| formula | symmetry | case | theory | result |
|---|---|---|---|---|
| NiCo$_3$(PO$_4$)$_4$ | No. 6 | - | r2SCAN+U shifted to the HSE06 gap | calculated absorption onset relative to the band gap 0.00 eV; direct-transition absorption onset at α = 10 × 10⁴ cm⁻¹ 2.00 eV; direct-transition absorption coefficient α(589 nm) 19 per μm; theoretical maximum power conversion efficiency of a 0.5 μm thick solar cell from direct absorption 27.6 % |
| AgInTe$_2$ (silver indium telluride) | No. 160 | temperature: 300, bands: hse06, doping: 20 | Boltzmann transport at a constant relaxation time (r2SCAN's bands fitted to HSE06's, with spin-orbit coupling) | Seebeck coefficient at 300 K and an electron concentration of 10²⁰ cm⁻³ in the constant relaxation time approximation -100 μV/K; transport effective mass of electrons for n = 10²⁰ cm⁻³ at 300 K 0.33 m₀; n-type Fermi surface complexity factor N$_v$*K* at 10²⁰ cm⁻³ and 300 K 4.4; maximum n-type power factor at 300 K (τ = 10 fs) 9.1 μW/(cm K²); n-type PF_max (best axis, 300 K, τ = 10 fs) 11.0 μW/(cm K²); ratio of the maximum n-type power factor along the best axis to the worst-axis power factor at the same carrier concentration and 300 K 2.1 |
| intermetallic Mg$_2$Ni$_3$Zn | No. 194 | - | r²SCAN | avg. Bader vol. (Mg) 5.8 Å^3; avg. Bader vol. (Ni) 17.8 Å^3; avg. Bader vol. (Zn) 15.5 Å^3 |
| GaAl$_6$BN$_8$ | No. 156 | lattice parameters set to InAl$_6$BN$_8$ values | DD-r2SCANH | calculated E$_g$^dir 5.419 eV |